Computed values

Compound & Symmetry & Method & Remark & Result \\
\hline
PdHf & Pm-3m & SCAN & - & unit cell volume 35.19 Å³; number of atoms in the cell 2 \\
Zn2SnCdTe4 & Fmm2 & GGA-PBEsol & - & unit cell volume (32 atoms) 1065 Å³; volume per atom 33.27 Å³ \\
SeS2 & C2 & r2SCAN+rVV10 & - & unit cell volume 152.2 Å³; number of atoms in the cell 6 \\
Mg2Ni12Si7 & P-6 & r²SCAN & - & unit cell volume (21 atoms) 253.5 Å³; volume per atom 12.07 Å³ \\
Sn3Cu6Ag6Sb & Pmm2 & GGA-PBEsol & - & unit cell volume 259.7 Å³; number of formula units Z 1 \\
VCu2TlS4 & P-42m & r²SCAN & - & unit cell volume (8 atoms) 218.1 Å³ \\
MoTa3 & Imma & EAM (force field) & - & unit cell volume (Z = 4) 277.2 Å³ \\
PtNbTi2 & Fm-3m & GGA-PBEsol & - & unit cell volume 248.1 Å³; number of atoms in the cell 16; volume per atom 15.51 Å³ \\
Cu4MgSb2 & P42/mnm & r²SCAN & - & unit cell volume (Z = 2) 245.4 Å³ \\
D022 Al3Ta & I4/mmm & r²SCAN & - & unit cell volume (Z = 2) 125.0 Å³ \\
PbOsBe & I4mm & r²SCAN & - & unit cell volume 96.34 Å³; number of atoms in the cell 6 \\
SrScO2 & Fd-3m & r²SCAN & - & unit cell volume (Z = 16) 861.4 Å³ \\
Heusler InTiNi2 & - & GGA-PBEsol & - & unit cell volume (16 atoms) 220.0 Å³; volume per atom 13.75 Å³ \\
GaIn5As2P2Sb2 & C2 & HISS & - & unit cell volume 670.3 Å³; number of formula units Z 2 \\
In4PBiSb2 & Amm2 & r²SCAN & - & unit cell volume 535.5 Å³; number of formula units Z 2 \\
Zn2BiCo3O8 & R-3m & PBE+U & - & unit cell volume (hexagonal axes) 492.7 Å³; number of formula units Z 3 \\
AgNiTe & P4/nmm & HISS & - & unit cell volume 110.0 Å³; number of atoms in the cell 6 \\
GaZnCoAg & F-43m & r²SCAN & - & unit cell volume (16 atoms) 225.1 Å³; volume per atom 14.07 Å³ \\
AlCuAgNi & Pmmm & GGA-PBEsol & - & unit cell volume (4 atoms) 51.87 Å³ \\
MnNaCs2ClF5 & I4mm & r²SCAN & - & unit cell volume (20 atoms) 388.2 Å³ \\
Sn3Ti2S4Se6 & P3m1 & rVV10 & - & unit cell volume 361.2 Å³; number of atoms in the cell 15 \\
Pd4Sc3Mg2 & P-3m1 & GGA-PBEsol & - & unit cell volume (Z = 1) 155.5 Å³ \\
matlockite-type PbFI & - & WC & doubtful: it relaxed to a cell whose proportions differ from the given one's by over 8% & unit cell volume 156.0 Å³; number of formula units Z 2 \\
ordered Ga0.5Al0.5Sb0.25As0.75 & Amm2 & GGA-PBEsol & - & unit cell volume 387.8 Å³; number of atoms in the cell 16 \\
thortveitite-type Ca2As2O7 & - & GGA-PBEsol & - & unit cell volume (22 atoms) 315.2 Å³ \\
AlGaCu2O4 & I-4 & HSE & - & unit cell volume 183.4 Å³; number of formula units Z 2 \\
InSbTe3 & Cmc21 & SevenNet-l3i5+D3(BJ) (machine-learned potential) & - & unit cell volume 631.3 Å³; number of atoms in the cell 20 \\
MnSn & P6/mmm & r²SCAN & - & unit cell volume (6 atoms) 120.5 Å³ \\
PbTi2NaO6 & C2/c & MACE-MPA-0 (machine-learned potential) & - & unit cell volume 624.9 Å³; number of atoms in the cell 40; volume per atom 15.62 Å³ \\
PdAu & Pmma & r²SCAN & - & unit cell volume (4 atoms) 64.92 Å³ \\
ZnPdLa2P2O2 & P-4m2 & r²SCAN & - & unit cell volume 143.0 Å³; number of atoms in the cell 8 \\
ScNaTe2 & P-3m1 & r2SCAN+rVV10 & - & unit cell volume (Z = 1) 114.2 Å³ \\